Calculated properties

crystal, space group, theory, result
C16H16N2O, "P-1, triclinic", r²SCAN+rVV10, volume of the unit cell 600.6 Å³; number of formula units Z 2
Sr3Al2Si3O12, Ia-3d, r²SCAN, volume of the unit cell 1795 Å³; number of atoms in the cell 160
rock salt ZrC, "Fm-3m, cubic", r²SCAN+rVV10, volume of the unit cell (Z = 4) 104.1 Å³
SrSn3Te4, "P4/mmm, tetragonal", r²SCAN+rVV10, volume of the unit cell (8 atoms) 266.0 Å³
InSbSe4, "C2/m, monoclinic", rVV10, volume of the unit cell 325.1 Å³; number of formula units Z 2
Li24Nb7WO32, "Cm, monoclinic", r²SCAN, volume of the unit cell 1183 Å³; number of formula units Z 2
BeS, "P42/mnm, tetragonal", rVV10, volume of the unit cell (Z = 4) 122.3 Å³
Lu3ScTe3O4, "Amm2, orthorhombic", SevenNet-l3i5 (machine-learned potential), volume of the unit cell 421.4 Å³; number of atoms in the cell 22; volume per atom 19.15 Å³
Rb2NaSc7Al8F48, "R-3m, rhombohedral", r²SCAN, "volume of the unit cell (hexagonal axes, 198 atoms) 2754 Å³"
ScAl3B2N6, P1, PET-MAD-S 1.6+D3(BJ) (machine-learned potential), volume of the unit cell (12 atoms) 108.7 Å³; volume per atom 9.062 Å³
BaZn2Al3, P6/mmm, LDA, volume of the unit cell (6 atoms) 117.2 Å³; volume per atom 19.53 Å³
RuRh8, "I4/mmm, tetragonal", r²SCAN, volume of the unit cell 246.4 Å³; number of formula units Z 2; volume per atom 13.69 Å³
PrV2CSb, "Cmcm, orthorhombic", PBE, volume of the unit cell 363.0 Å³; number of formula units Z 4
Cs2Bi8Se13, P21/m, r²SCAN+rVV10, volume of the unit cell 1433 Å³; number of atoms in the cell 46
Hf2ZrSe6, R-3, r²SCAN+D3(BJ), volume of the unit cell (hexagonal axes) 683.6 Å³; number of formula units Z 3
Mg5PdIn, "P4/mmm, tetragonal", HISS, volume of the unit cell 149.6 Å³; number of formula units Z 1; volume per atom 21.37 Å³
HfTaW2Si2, "Fmm2, orthorhombic", AM05, volume of the unit cell 367.5 Å³; number of formula units Z 4
MnCu2Zn, "P4/mmm, tetragonal", PBEsol, volume of the unit cell (Z = 1) 48.54 Å³; volume per atom 12.13 Å³
Ba2NbMoN5, Cmc21, r²SCAN, volume of the unit cell 603.4 Å³; number of formula units Z 4; volume per atom 16.76 Å³
SrS2, "I4/mcm, tetragonal", LDA, volume of the unit cell (Z = 4) 268.5 Å³
KCrSe, "P4/nmm, tetragonal", r²SCAN+rVV10, volume of the unit cell (6 atoms) 144.8 Å³; volume per atom 24.13 Å³
BaP3, "C2/m, monoclinic", PET-OMat-S (machine-learned potential), volume of the unit cell 406.6 Å³; number of formula units Z 4; volume per atom 25.41 Å³
NaO, "Pm-3m, cubic", AM05, volume of the unit cell 22.98 Å³; number of atoms in the cell 2
Ag2HgSe4, "I41/a, tetragonal", rMS-RPBEl, volume of the unit cell 708.3 Å³; number of formula units Z 4; volume per atom 25.30 Å³
NiPt2Cd, "P4/mmm, tetragonal", r²SCAN, volume of the unit cell (Z = 1) 60.32 Å³
KCdP, "P63/mmc, hexagonal", r²SCAN, volume of the unit cell 165.9 Å³; number of atoms in the cell 6
ZnWO3, C2/m, r²SCAN+U, volume of the unit cell (Z = 4) 237.6 Å³
AuBe4Cd3Sn8P16, "I-4, tetragonal", r²SCAN, volume of the unit cell (64 atoms) 1426 Å³; volume per atom 22.28 Å³
Rh2NiAl3, "P4/mmm, tetragonal", r²SCAN+rVV10, volume of the unit cell 76.00 Å³; number of atoms in the cell 6
TiFe5B2, "Immm, orthorhombic", PBEsol, volume of the unit cell (16 atoms) 164.3 Å³; volume per atom 10.27 Å³
InAsO4, I41/a, r²SCAN+rVV10, volume of the unit cell 258.5 Å³; number of formula units Z 4
Zr2AgZn, P4mm, r²SCAN, volume of the unit cell (4 atoms) 77.80 Å³; volume per atom 19.45 Å³